DFT results

BeTl₂GeS₄ (I-4)
functional: r²SCAN
energy above hull (E_hull): 72 meV per atom
cohesive energy per atom: 3.57 eV per atom
density ρ: 5.49 g/cc
energy of formation including the spin-orbit interaction: -0.574 eV per atom

K3Pm2AcSe6 (C2/m)
functional: r2SCAN+rVV10
remark: 4f levels left out
energy above hull (E_hull): 7 meV per atom
density ρ: 4.89 g/cc
energy of formation including the spin-orbit interaction: -2.045 eV per atom

Ce₂PoO₆ (P-3m1)
functional: r²SCAN
energy above hull (E_hull): 23 meV per atom
cohesive energy per atom: 5.84 eV per atom
density ρ: 8.05 g/cc
energy of formation including the spin-orbit interaction: -2.741 eV per atom

CrMg₂BaN₄ (Pmn2₁)
functional: r²SCAN
energy above hull (E_hull): 74 meV per atom
cohesive energy per atom: 4.37 eV per atom
density ρ: 4.28 g/cc

OsGaLi₄O₆ (C2)
functional: r²SCAN
energy above hull (E_hull): 11 meV per atom
cohesive energy per atom: 4.79 eV per atom
density ρ: 5.94 g/cc
energy of formation including the spin-orbit interaction: -1.934 eV per atom

LiMnO(AsO4) (P-1)
functional: r2SCAN+U
energy above hull (E_hull): 30 meV per atom
density ρ: 4.35 g/cc

InKSiF₆ (P312)
functional: r²SCAN
energy above hull (E_hull): 72 meV per atom
cohesive energy per atom: 4.48 eV per atom
density ρ: 3.12 g/cc

Ba2NpPuO6 (C2/m)
functional: r2SCAN+U
energy above hull (E_hull): 1 meV per atom
density ρ: 8.31 g/cc

MnCeTlS₃ (Pnma)
functional: r²SCAN
energy above hull (E_hull): 10 meV per atom
cohesive energy per atom: 4.52 eV per atom
density ρ: 5.59 g/cc
energy of formation including the spin-orbit interaction: -1.472 eV per atom

ZrNBr (Pmmn)
functional: r2SCAN+rVV10
energy above hull (E_hull): 43 meV per atom
cohesive energy per atom: 5.99 eV per atom
density ρ: 4.77 g/cc

ThCeSr₂As₄ (P2/m)
functional: r2SCAN+rVV10
energy above hull (E_hull): 1 meV per atom
cohesive energy per atom: 4.92 eV per atom
density ρ: 6.09 g/cc
energy of formation including the spin-orbit interaction: -1.567 eV per atom

Ba3AlSb3 (Cmce)
functional: r2SCAN+rVV10
energy above hull (E_hull): 0.0 meV per atom
cohesive energy per atom: 3.82 eV per atom
density ρ: 4.96 g/cc
energy of formation including the spin-orbit interaction: -1.137 eV per atom
lab value: density 4.998 g/cm³ (orthorhombic, calculated from the unit cell, X-ray diffraction)

C₈H₈Cu₃Na₂O₁₆ (P-1)
functional: r2SCAN+U+rVV10
energy above hull (E_hull): 152 meV per atom
density ρ: 2.41 g/cc

MoCeO₄Cl (Pc)
functional: r2SCAN+U
energy above hull (E_hull): 0.0 meV per atom
density ρ: 5.03 g/cc

VAgCs₂Cl₆ (C2/m)
functional: r2SCAN+U+rVV10
energy above hull (E_hull): 0.0 meV per atom
density ρ: 3.79 g/cc

GaInPbF₆ (P312)
functional: r²SCAN
energy above hull (E_hull): 93 meV per atom
cohesive energy per atom: 3.97 eV per atom
density ρ: 5.09 g/cc
energy of formation including the spin-orbit interaction: -2.444 eV per atom